Calculated properties

We ran r2SCAN+rVV10 on melt-quenched amorphous Zr–La–O (19.5 at.% Zr, 16.6 at.% La and 63.9 at.% O) (remark: a learned potential made the glass; this method failed its lab check; its conductivities tend to be low) and found that its κ_AF at 600 K is 0.940 W m⁻¹ K⁻¹.
When melt-quenched amorphous SiN:H (43 at.% Si, 21 at.% N and 36 at.% H, 2.066 g/cm3) is calculated with r2SCAN+rVV10 (remark: a learned potential made the glass; this method failed its lab check; its conductivities tend to be low), the κ_AF at 600 K is 0.687 W m⁻¹ K⁻¹.
When amorphous C64Si36 at 2.861 g/cm³ is calculated with r2SCAN+rVV10 (remark: a learned potential made the glass; this method failed its lab check; its conductivities tend to be low), the κ_AF at 100 K is 0.500 W m⁻¹ K⁻¹, the κ_AF at 150 K is 0.810 W m⁻¹ K⁻¹, the κ_AF at 200 K is 1.04 W m⁻¹ K⁻¹, the κ_AF at 250 K is 1.19 W m⁻¹ K⁻¹, the κ_AF at 400 K is 1.44 W m⁻¹ K⁻¹ and the κ_AF at 500 K is 1.52 W m⁻¹ K⁻¹.
We ran r2SCAN+rVV10 on melt-quenched amorphous Si–Al–O–N (35.6 at.% Si, 1.9 at.% Al, 39.4 at.% O and 23.1 at.% N) (remark: a learned potential made the glass; this method failed its lab check; its conductivities tend to be low) and found that its κ_AF at 600 K is 1.25 W m⁻¹ K⁻¹.
We ran r2SCAN+rVV10 on melt-quenched amorphous Al–Li–Si–O (26.9 at.% Al, 15.5 at.% Li, 3.2 at.% Si and 54.4 at.% O) (remark: a learned potential made the glass; this method failed its lab check; its conductivities tend to be low) and found that its κ_AF at 100 K is 0.566 W m⁻¹ K⁻¹, its κ_AF at 150 K is 0.863 W m⁻¹ K⁻¹, its κ_AF at 200 K is 1.08 W m⁻¹ K⁻¹, its κ_AF at 250 K is 1.24 W m⁻¹ K⁻¹, its κ_AF at 400 K is 1.49 W m⁻¹ K⁻¹ and its κ_AF at 500 K is 1.58 W m⁻¹ K⁻¹.
When amorphous Al75Si16Y9 oxynitride with 39% N is calculated with r2SCAN+rVV10 (remark: a learned potential made the glass; this method failed its lab check; its conductivities tend to be low), the κ_AF at 600 K is 1.57 W m⁻¹ K⁻¹.
We ran r2SCAN+rVV10 on melt-quenched amorphous Sn–Zn–Al–Ga–O (15.7 at.% Sn, 11.4 at.% Zn, 7 at.% Al, 5.1 at.% Ga and 60.9 at.% O) (remark: a learned potential made the glass; this method failed its lab check; its conductivities tend to be low) and found that its κ_AF at 100 K is 0.434 W m⁻¹ K⁻¹, its κ_AF at 150 K is 0.583 W m⁻¹ K⁻¹, its κ_AF at 200 K is 0.687 W m⁻¹ K⁻¹, its κ_AF at 250 K is 0.761 W m⁻¹ K⁻¹, its κ_AF at 400 K is 0.878 W m⁻¹ K⁻¹ and its κ_AF at 500 K is 0.913 W m⁻¹ K⁻¹.
We ran r2SCAN+rVV10 on amorphous Si22Se78 (remark: a learned potential made the glass; this method failed its lab check; its conductivities tend to be low) and found that its κ_AF at 100 K is 0.115 W m⁻¹ K⁻¹, its κ_AF at 150 K is 0.124 W m⁻¹ K⁻¹, its κ_AF at 200 K is 0.130 W m⁻¹ K⁻¹, its κ_AF at 250 K is 0.133 W m⁻¹ K⁻¹, its κ_AF at 400 K is 0.138 W m⁻¹ K⁻¹ and its κ_AF at 500 K is 0.139 W m⁻¹ K⁻¹.